Computed values

Q: What does DFT-r2SCAN give for the (001) surface of SrAcRh [Pnma]?
A: The work function Φ is 2.4 eV.

Q: What does DFT-r2SCAN give for GdO16P4Y3 [No. 8]?
A: The elastic stiffness C46 is 28.7 GPa.

Q: What does DFT-r2SCAN give for BaO12Sc2Se4 [No. 2] (remark: without LO-TO splitting)?
A: The top zone-centre optical mode is 882 cm^-1.

Task: estimate the DFT-r2SCAN result for Sc3Pt2CuIn3 [P-62m].
Answer: B0 114 GPa

Task: estimate the r²SCAN+rVV10 result for Au2InSbSe4 [No. 1].
Answer: elastic stiffness C24 -18.0 GPa, elastic stiffness C25 -1.8 GPa, elastic stiffness C26 -1.0 GPa, elastic stiffness C34 -4.8 GPa, elastic stiffness C35 -2.5 GPa and elastic stiffness C36 -2.7 GPa

Task: estimate the DFT-r2SCAN result for ZrVAl6 intermetallic [No. 123].
Answer: ρλ figure of merit along the worst transport axis 39.9 ×10⁻¹⁶ Ω m² and spin polarization of the current -7 %

Task: estimate the DFT-r2SCAN result for Zn3Al2 [P21/m].
Answer: elastic stiffness C46 2.3 GPa

Task: estimate the r²SCAN+rVV10 result for SrCaTe4 [P4/nbm] (at 300 K).
Answer: 3rd-order/2nd-order force ratio in percent for thermal displacements with classical statistics 22, percentage share of four-phonon interactions in the scattering of heat-conducting phonons 8 and wave-like tunneling share of κL in percent 7

Q: What does DFT-r2SCAN give for LaAu2GaAl4 [P4/nmm]?
A: The Ga quadrupolar coupling magnitude is 9.71 MHz, the highest nuclear quadrupole resonance frequency of gallium is 4.86 MHz, the Vzz at the Al nucleus is 1.24 ×10²¹ V/m², the Al quadrupolar asymmetry parameter ηQ is 0.69, the Al quadrupolar coupling magnitude is 4.41 MHz and the highest nuclear quadrupole resonance frequency of aluminum is 1.23 MHz.

Q: What does r²SCAN+rVV10 give for GeH2I2 [C2/m]?
A: The electron effective mass is 0.38 m_0.

Q: What does DFT-r2SCAN give for BaRuSbO6 [P312] (at 600 K)?
A: The phonon thermal conductivity in the a direction inside one 100 nm grain is 3.4 W/m-K, the intragrain lattice thermal conductivity along b for a grain size of 100 nm is 3.4 W/m-K and the c-axis κph within one 100 nm crystallite is 1.4 W/m-K.

Task: estimate the r²SCAN shifted to the HSE06 gap result for Na5LiO2Se [P4/mmm].
Answer: theoretical excess of the optical onset over the energy gap 0.07 eV, direct absorption onset at α = 10 μm⁻¹ 3.37 eV, direct-transition absorption coefficient α(589 nm) 0.00 per μm and ideal solar cell efficiency η (thickness L = 0.5 μm, direct absorption) 14.2 %